1. Na<sub>3</sub>BN<sub>2</sub> [P4<sub>2</sub>/mnm, No. 136]: r²SCAN density 2.17 g/cm³, energy above the lowest-energy combination of other phases 26 meV/atom, cohesive energy (E<sub>coh</sub>) 3.79 eV atom⁻¹ [experimental value: Na3BN2 (monoclinic, P21/c): density = 2.15 g/cm³ (X-ray density from lattice parameters)]
2. In<sub>2</sub>Sr [P6<sub>3</sub>/mmc, No. 194]: LDA density of electronic states g(E) within roughly 0.2 eV on either side of the Fermi level 0.129 states/eV per atom
3. orthorhombic SnCd<sub>2</sub>O<sub>4</sub>(010) surface, 14.9 Å thick film: PBEsol mean nearest-neighbour distance 2.115 Å, extent of the slab's atomic coordinates along the surface normal 13.63 Å, smallest interatomic separation 2.050 Å
4. LiCo3Rh4 [P-6m2]: r²SCAN magnetization M 1.11 Bohr magnetons per atom